Ga10PtLa2 in I4/mmm, no. 139 | DFT (PBEsol) | enthalpy of formation -0.59 eV atom⁻¹
RuRh3Al4 in P4/mmm | DFT (PBEsol) | enthalpy of formation -1.00 eV atom⁻¹
FeCuAsO6 in C2/c, no. 15 | r2SCAN+U | enthalpy of formation -1.08 eV atom⁻¹
cobalt diphosphide (CoP2) in Pa-3, no. 205 | DFT (r2SCAN) | enthalpy of formation -0.28 eV atom⁻¹
ZrNaS2 in R-3m, no. 166 | r2SCAN+SOC | enthalpy of formation -1.77 eV atom⁻¹
VCuBiO6 in P-1, no. 2 | r2SCAN+rVV10 | enthalpy of formation -1.55 eV atom⁻¹
NiRh2LaB in P4/mmm, no. 123 | MACE-MPA-0 (machine-learned potential) | enthalpy of formation -0.62 eV atom⁻¹
Sn4NiPd in P4/mmm, no. 123 | r2SCAN+rVV10 | enthalpy of formation -0.27 eV atom⁻¹